| Formula | Space group | Case | Method | Remark | Result |
|---|---|---|---|---|---|
| Sc$_{4}$Ni$_{2}$Zn | #166 | - | r²SCAN | - | first-neighbor distance r(Sc–Ni) 2.68 Å; first-neighbor distance r(Sc–Zn) 2.81 Å |
| Pr3InO | Pm-3m | (100) surface, ending in Pr2O over PrIn | r²SCAN | - | work function φ 2.7 eV |
| Sc$_{8}$C$_{3}$S$_{4}$F | #166 | - | r²SCAN | - | stiffness matrix element C$_{11}$ 233 GPa; stiffness matrix element C$_{12}$ 60.7 GPa; stiffness matrix element C$_{13}$ 65.2 GPa; stiffness matrix element C$_{33}$ 232 GPa; stiffness matrix element C$_{44}$ 94.0 GPa; stiffness matrix element C$_{14}$ -7.4 GPa |
| La2FeN3 | C2/c | - | r²SCAN | - | stiffness matrix element C$_{46}$ -3.1 GPa |
| orthorhombic C4H4AgN3O2 | Pca2_1 | - | r²SCAN+rVV10 | - | first-neighbor distance r(C–H) 1.08 Å; first-neighbor distance r(C–O) 1.24 Å; first-neighbor distance r(C–N) 1.32 Å; first-neighbor distance r(Ag–N) 2.18 Å |
| Bi$_{2}$SnSe$_{4}$ | #63 | - | r²SCAN+rVV10 shifted to the HSE06 gap | - | calculated absorption onset relative to the band gap 0.46 eV; E$_{onset}$ (direct absorption, α = 10/μm) 1.63 eV; coefficient of direct absorption for 589 nm light 52 per μm; photovoltaic efficiency limit of a 0.5 μm film from direct optical transitions 20.1 % |
| film of titanium nitride (001) on fluorite-type thorium dioxide (111) | - | - | r²SCAN+rVV10 | this method failed a lab check: a work of adhesion's change between two substrates | interfacial cleavage energy 0.78 J m-2; min(W$_{sep}$, 2γ_metal) 0.78 J m-2; equilibrium wetting angle θ$_{eq}$ 124 ° |
| bismuth vanadate | #60 | - | r²SCAN | - | vibrational frequency with the highest IR intensity 638 cm^-1; maximum IR mode intensity 1571 km/mol; total infrared intensity 7420 km/mol; maximum polar-mode LO frequency ω$_{LO}$ 901 cm^-1 |
| FeB-type titanium monosilicide | #62 | isolated Ca solute atom | r²SCAN | it replaces Ti | solution energy at the solubility limit 2.11 eV; volume difference relative to the pure host 12.5 Å³ per solute atom |
| Rb3YAc2Se6 | C2/m | - | r²SCAN+rVV10 | - | ⟨q$_{Bader}$⟩(Rb) 0.79 e; ⟨q$_{Bader}$⟩(Y) 1.99 e; ⟨q$_{Bader}$⟩(Ac) 2.00 e; ⟨q$_{Bader}$⟩(Se) -1.39 e |
| InAl$_{4}$Sb$_{5}$ | #44 | - | r²SCAN + SOC | - | valence-band spin splitting Δ$_{v}$ 1 meV; spin-splitting coefficient α$_{VB}$ 0.17 eV Å; conduction-band spin splitting 6 meV |
| HfZrMnIr | #216 | $\mathrm{Vac_{Zr}}^{0}$, Zr-rich | r²SCAN | ends as Mn on Zr's site beside a vacancy of Mn | unrelaxed formation energy E$_{f}$ 4.42 eV |